First-principles data

Within r2SCAN, Al$_{4}$RuCo$_{3}$ (P4/mmm) is found to have an E$_{f}$ of -0.6 eV per atom.
Within PBEsol, palladium diselenide (Pa$\bar{3}$) (remark: doubtful: the k-mesh, or the interpolation on it, may be too coarse) is found to have a shortest Se–X distance (X in the first shell) of 2.447 Å.
Within r2SCAN, GaAuHf (F$\bar{4}$3m) is found to have a band gap pressure coefficient of 7.6 meV/GPa, a theoretical band gap volume deformation potential of -1.04 eV, a theoretical direct-gap volume deformation potential a$_{V}$ of -0.65 eV and a bulk modulus (K) of 137 GPa.
Rh$_{3}$Ti$_{5}$ (P4/mmm) was studied in r2SCAN, where its imaginary part of the dielectric constant due to interband transitions at 3 eV equals 18 and its imaginary part of the dielectric constant due to interband transitions at 5 eV equals 10.
Within HSE06+D3, C$_{4}$H$_{3}$As$_{3}$ (Pc) (remark: doubtful) is found to have an electron effective mass of 1.84 m_0.
Within r2SCAN, VMoAs2 (Pmc21) is found to have a bulk modulus B$_{0}$ of 131 GPa.
I41/amd YSi2(001) on F-43m ZnS(110) was studied in r²SCAN+rVV10 with HSE06 band edges (remark: this method failed a lab check: a barrier's change between two metals on one substrate), where its Schottky barrier height for electrons equals 1.61 eV and its Schottky barrier height for holes equals 1.79 eV.
A (0 1 0) slab of Sc$_{4}$CaO$_{6}$ (C2/m) was studied in r2SCAN, where its work function φ equals 2.8 eV.